[DFT (r2SCAN)] PdAuSn4 (space group P4/mmm): V/N = 24.1 A^3/atom
[hybrid DFT (HSE06)] Mg3HgTeSe3 (space group Imm2, No. 44): crystallographic density Dx = 4.616 g cm⁻³, nearest-neighbor distance averaged over all atoms = 2.615 angstrom, length of lattice vector a = 8.664 angstrom, unit-cell edge length b = 8.673 angstrom, cell parameter along the c axis = 12.22 angstrom
[DFT (r2SCAN)] SrAuSnF7 (space group P-1, No. 2): V/N = 15.1 A^3/atom
[DFT (r2SCAN)] Al11O15N (space group P1): rms atomic displacement of aluminum per Cartesian direction at 298 K = 0.056 angstrom, rms atomic displacement of oxygen per Cartesian direction at 298 K = 0.061 angstrom, rms atomic displacement of nitrogen per Cartesian direction at 298 K = 0.057 angstrom
[revPBE0] BeAs2 (space group C2/c): calculated band-gap energy = 1.79 eV
[r²SCAN+rVV10] LaInTe2 (space group R3m, No. 160): electron DOS effective mass = 1.5 m_0, CB effective density of states at 300 K = 4.6e+19 per cm³, energy offset of the second conduction band from the first = 0.84 eV, effective mass (holes) = 0.27 m_0, DOS effective mass m*_DOS (holes) = 0.26 m_0, effective valence band density of states (300 K) = 3.2e+18 per cm³
[r²SCAN with spin–orbit coupling] grumiplucite (Bi2HgS4) (space group C2/m, No. 12) (remark: The undoped crystal's own electrons and holes change the coefficient by 10 μV/K or more up to 10¹⁸ per cm³ at 900 K, and the second set's often at heavier doping and lower temperature too. Those values hang on the gap, and on giving electrons and holes the same relaxation time. r2SCAN usually makes a gap too narrow. HSE06 gives these bands a gap of 1.35 eV): intrinsic electrical conductivity divided by the relaxation time at 600 K = 0.00022 ×10¹⁸ per Ω m s, intrinsic electrical conductivity divided by the relaxation time at 900 K = 0.012 ×10¹⁸ per Ω m s
[DFT (r2SCAN)] Co2SnPb3 (space group Fmm2, No. 42): formation energy from the elements = 0.34 eV/atom
[DFT (r2SCAN)] Sc2Ru5GaB2 (space group P4/mbm, No. 127): interband contribution to ε2 at 3 eV = 18, interband contribution to ε2 at 5 eV = 11
[DFT (r2SCAN)] Sc3CuAl3Ge2 (space group P-62m, No. 189): V/N = 17.2 A^3/atom
[DFT (r2SCAN)] lead feldspar (PbAl2Si2O8) (space group C2/c, No. 15): hole effective mass mh* at 4° from [001] = 4.6 m_0, effective mass of holes at 4° to the bc-plane normal = 25 m_0
[DFT (r2SCAN)] CaLaGa3OS6 (space group P21, No. 4): bulk modulus B0 = 61 GPa